Calculated properties

## LiBiTi2O6 (Pmm2)
DFT (PBEsol) results
lowest optical phonon at the zone centre (negative if imaginary): 71.01 cm⁻¹
mean electronic relative permittivity: 5.216
long-wavelength refractive index (mean over directions): 2.284

## In-Zn compound InZn₂ (R3̄m)
HSE06 hybrid DFT results
lowest optical phonon at the zone centre (negative if imaginary): 108.6 cm⁻¹